Computed values

According to r2SCAN, recoil-free γ-ray resonance absorption by iridium-193 in La2NiIr3Si4 (lanthanum nickel iridium silicide) (P-4m2, No. 115) has a mean isomer shift δ with respect to metallic iridium of 1.02 mm/s.
At the r2SCAN level, recoil-free γ-ray resonance absorption by iridium-193 in intermetallic Co4Ir5 (I4/mmm, No. 139) shows a mean isomer shift δ with respect to metallic iridium of 0.66 mm/s.
According to r2SCAN, recoil-free γ-ray resonance absorption by iridium-193 in intermetallic Co3RuIr12 (P4/mmm, No. 123) has a mean isomer shift δ with respect to metallic iridium of 0.42 mm/s.
At the r2SCAN level, recoil-free γ-ray resonance absorption by iridium-193 in intermetallic Zr2Ir3Al9 (Cmcm, No. 63) shows a mean isomer shift δ with respect to metallic iridium of 0.39 mm/s.